DFT results

Crystal & Space group & Method & Mean Bader charge (Ag) [e] & Mean Bader charge (Ga) [e] & Mean Bader charge (P) [e] & Mean Bader charge (Se) [e] \\
\hline
AgGaP2Se6 & Pbca, orthorhombic & r²SCAN+rVV10 & 0.34 & 1.05 & 0.41 & -0.37 \\